According to DFT-r2SCAN, BaPtF6 (space group R-3) has a hole Frohlich coupling of 16.7 and a mean longitudinal polar phonon of 29 meV.